W4V4Ti3ScB8C4 (space group Pmm2)
functional: DFT (r2SCAN)
work of adhesion to MgO(001) (r2SCAN): 2.15 J/m²

HfTlNaF6 (space group P-31c)
functional: DFT (r2SCAN)
E_hull: 36 meV atom⁻¹
energy of cohesion: 5.03 eV atom⁻¹
density ρ: 5.12 g/cm3
ΔHf (incl. SOC): -3.359 eV atom⁻¹

Zn2KRbSb2 (space group P-3m1)
functional: r2SCAN+rVV10
Rb-projected mean phonon frequency: 71 cm⁻¹
K-projected mean phonon frequency: 107 cm⁻¹
Zn-projected mean phonon frequency: 138 cm⁻¹
Sb-projected mean phonon frequency: 104 cm⁻¹

WSb2O6 (space group P21)
functional: DFT (r2SCAN)
F_vib(50 K): 64 meV atom⁻¹
F_vib(100 K): 62 meV atom⁻¹
F_vib(200 K): 51 meV atom⁻¹
F_vib(298 K): 32 meV atom⁻¹
F_vib(600 K): -63 meV atom⁻¹
F_vib(1000 K): -244 meV atom⁻¹

AlZnCu4 (space group C2/m), (100) in-plane biaxial strain of +0.75%
functional: DFT-PBEsol
density of states N(E) averaged over approximately EF ± 0.2 eV: 0.273 states/eV per atom
E(ε) − E(0): 0.922 meV atom⁻¹
average in-plane stress (tensile positive): 1.660 GPa

Ir3MnY2P4 (space group P-4m2)
functional: DFT (r2SCAN)
elastic stiffness constant C11: 218 GPa
elastic stiffness constant C12: 135 GPa
elastic stiffness constant C13: 127 GPa
elastic stiffness constant C33: 251 GPa
elastic stiffness constant C44: 65.5 GPa
elastic stiffness constant C66: 47.9 GPa

Heusler SnHfRu2 (space group Fm-3m)
functional: BLYP
enthalpy of formation: -0.48 eV atom⁻¹

CoCeSi (space group P4/nmm)
functional: DFT (r2SCAN)
remark: metallic, and in good metals electrons carry most of the heat
K/G: 1.78
longitudinal sound velocity: 4.33 km/s
transverse sound velocity: 2.45 km/s
average speed of sound: 2.73 km/s
characteristic Debye temperature Θ: 307 K
κ_min: 0.73 W m⁻¹ K⁻¹

LiInS2 (space group Pna21)
functional: DFT (r2SCAN)
NN Li–S separation: 2.44 Å
NN In–S separation: 2.47 Å

BiMnO(PO4) (space group P21/c)
functional: r2SCAN+U
elastic stiffness constant C11: 111 GPa
elastic stiffness constant C12: 43.4 GPa
elastic stiffness constant C13: 54.6 GPa
elastic stiffness constant C22: 158 GPa
elastic stiffness constant C23: 64.6 GPa
elastic stiffness constant C33: 137 GPa

strontium metavanadate (space group C2/m), Li incorporated on the Sr sublattice, growth conditions giving the lowest defect formation energy
functional: r2SCAN with HSE06 band edges
remark: further charges may be stable; The perfect crystal gains by a distortion that a defect or a carrier set off in another calculation, so it is probably unstable at 0 K, and these numbers are for the undistorted form
charge-state +2 formation energy (EF at the VB maximum): -1.46 eV
charge-state +1 formation energy (EF at the VB maximum): -0.12 eV
charge-state 0 formation energy (EF at the VB maximum): 1.63 eV
charge-state -1 formation energy (EF at the VB maximum): 2.58 eV

MgCu2O4 (space group I41/amd)
functional: DFT (r2SCAN)
E(VB) − E(VB−1): 0.03 eV

W(110) bonded to baddeleyite-type ZrO2(−111)
functional: r2SCAN+rVV10
remark: this method failed a lab check: a work of adhesion's change between two substrates
W_sep: 1.82 J/m²
work of adhesion (limited to the metal's work of cohesion): 1.82 J/m²
Young's contact angle: 122 °

LiRaGaF6 (space group P312)
functional: r2SCAN shifted to the HSE06 gap
refractive index in the long-wavelength limit: 1.45
ion-clamped dielectric constant: 2.11
n at 589 nm: 1.46
zero-frequency electronic birefringence Δn(0): 0.009
birefringence value (Δn) at λ = 589 nm: 0.010
Abbe value: 100

hexagonal BN(0001)/MgO(100)
functional: r2SCAN+rVV10
W_sep: 0.40 J/m²
shortest distance across the interface: 2.90 Å
interfacial dipole energy: -0.13 eV

C2H8Co3O10S2 (space group P21/c)
functional: r2SCAN+rVV10
Vzz(C): 2.12 ×10²¹ V/m²
quadrupole asymmetry parameter for carbon: 0.75
Vzz(S): -3.41 ×10²¹ V/m²
quadrupole asymmetry parameter for sulfur: 0.71
S quadrupolar coupling constant CQ (absolute value): 5.73 MHz
highest nuclear quadrupole resonance frequency of sulfur: 3.10 MHz

h-BN monolayer/1T-TaSe2
functional: r2SCAN+rVV10
Wad (unrelaxed): 0.270 J/m²
interlayer distance: 3.438 Å
work function Φ of the contact: 4.821 eV

WOF4 (space group I4), N on O's site, in the growth that favours it most
functional: r2SCAN+rVV10 with HSE06 band edges
remark: further charges may be stable
midgap formation energy: 2.42 eV

Hf2Co2Cu (space group Immm)
functional: DFT (r2SCAN)
plasma energy: 3.49 eV
√⟨v_F²⟩: 3.26 ×10⁵ m/s
product of electrical resistivity ρ and carrier mean free path λ: 14.6 ×10⁻¹⁶ Ω m²
lowest Drude plasma frequency: 2.84 eV
largest principal plasma frequency: 4.39 eV
ρλ product along the best axis: 10.1 ×10⁻¹⁶ Ω m²

Ga4PtNi3 (space group R3)
functional: DFT (r2SCAN)
majority-minus-minority spin polarisation of the current: 0.00 %
minimum plasma frequency over all directions: 3.08 eV
highest Drude plasma frequency along any direction: 3.14 eV
resistivity–MFP product: 21.6 10⁻¹⁶ Ω m²
resistivity–mean free path product along the most favorable axis: 21.2 10⁻¹⁶ Ω m²
worst-axis ρλ product: 21.9 10⁻¹⁶ Ω m²

CdPt8 (space group I4/mmm)
functional: DFT (r2SCAN)
G: 72 GPa
modulus of elasticity: 197 GPa

GaZn8Mg3 (space group R3m)
functional: DFT (r2SCAN)
mean imaginary part of the interband dielectric function from 800 to 2500 nm: 105

CoMgAc2O6 (space group Fm-3m)
functional: hybrid DFT (HSE06)
calculated band gap Eg: 2.84 eV

Al4GdPr3O12 (space group R32)
functional: DFT (r2SCAN)
effective density of states in the valence band at room temperature: 3.2e+20 per cm³
E(VB) − E(VB−1) in the spin channel of the valence-band maximum: 0.09 eV
energy spacing ΔE between the α- and β-spin valence-band tops: 0.01 eV

NpRb2CsCl8 (space group P2/m)
functional: r2SCAN+rVV10
enthalpy of formation: -2.07 eV atom⁻¹

magnesium gallium oxide (space group R3m)
functional: DFT (r2SCAN)
highest electromechanical coupling k² in the thickness-shear mode: 1.0 %
largest effective e31 of a substrate-clamped film: 0.38 C/m2
energy-harvesting figure of merit FOM_max: 1.6 GPa

CdI2-type nickel(IV) oxide
functional: r2SCAN+U+SOC
remark: The undoped crystal's own electrons and holes change the coefficient by 10 μV/K or more up to 10¹⁸ per cm³ at 900 K, and the second set's often at heavier doping and lower temperature too. Those values hang on the gap, and on giving electrons and holes the same relaxation time. HSE06 gives these bands a gap of 2.49 eV
intrinsic Saa(900 K): -416 μV/K
intrinsic Seebeck coefficient along the c axis at 900 K: -364 μV/K

BeHg3Se4 (space group I-42m)
functional: HSE06+SOC
thermoelectric power of the undoped crystal at 600 K: -480 μV/K
thermoelectric power of the undoped crystal at 900 K: -317 μV/K

GaK3Te3 (space group P21/c), (011)-oriented surface, top layer Te, then K and Ga, from the bulk band edges
functional: hybrid DFT (HSE06)
surface EA: 2.80 eV

Al4Pt2Fe (space group R-3m)
functional: DFT (r2SCAN)
magnitude of ms(Fe) with SOC: 2.26 μB

Sc3YO6 (space group P21/m)
functional: diffusion Monte Carlo on cohesion (with LDA's fixed nodes)
E_coh (DMC): 7.12 eV atom⁻¹

AgYBaTe2Se (space group Cmcm)
functional: r2SCAN+rVV10 shifted to the HSE06 gap
n (E ∥ a, λ = 589 nm): 3.18
n (E ∥ b, λ = 589 nm): 3.11
real part of the refractive index for E ∥ c at 589 nm: 3.01